Computed values

SrCaTe2 [P4/mmm] by PBEsol+D3 → volume of the conventional unit cell 132.8 Å³, number of formula units Z 1
LiBiI4 [P2/c] by r²SCAN+rVV10 → volume of the conventional unit cell (12 atoms) 447.4 Å³
CaMgO2 [Pmmn] by rigid-ion Morse (force field) → volume of the conventional unit cell (8 atoms) 93.14 Å³
TiPtGe [P4/nmm] by PET-OMAD-S (machine-learned potential) → volume of the conventional unit cell (6 atoms) 109.3 Å³
RbKPtC2 [P3m1] by DFT (LDA) → volume of the conventional unit cell 115.8 Å³, number of atoms in the cell 5
MoNi2Zn [P4/mmm] by vdW-DF-cx → volume of the conventional unit cell (Z = 1) 48.37 Å³
La6SbAs2Te3 [C2/m] by r²SCAN+rVV10 → volume of the conventional unit cell (24 atoms) 779.3 Å³
beta-pyrochlore CsOs2O6 by rev-vdW-DF2 → volume of the conventional unit cell 1053 Å³, number of atoms in the cell 72, volume per atom 14.62 Å³
BiSb5Se6 [P3m1] by MACE-MPA-0+D3(BJ) (machine-learned potential) → volume of the conventional unit cell (12 atoms) 326.3 Å³
NaCl-type barium sulphide by DFT-PBEsol → volume of the conventional unit cell (Z = 4) 253.8 Å³, volume per atom 31.73 Å³
ScZrN2 [P4/mmm] by DFT-r2SCAN → volume of the conventional unit cell (12 atoms) 140.6 Å³
TiTaC [P3m1] by DFT-PBEsol → volume of the conventional unit cell (Z = 1) 39.43 Å³, volume per atom 13.14 Å³
CsSc12Hf8B4S18 [Pmm2] by DFT-PBEsol → volume of the conventional unit cell 774.0 Å³, number of formula units Z 1
La3Y3Nb2O14 [Pm] by DFT-r2SCAN → volume of the conventional unit cell (22 atoms) 307.9 Å³
CuSnAsTe [R3m] by r²SCAN+SOC → volume of the conventional unit cell (hexagonal axes) 326.2 Å³, number of atoms in the cell 12, volume per atom 27.18 Å³
HfPdAgGa [F-43m] by DFT-PBEsol → volume of the conventional unit cell 264.4 Å³, number of atoms in the cell 16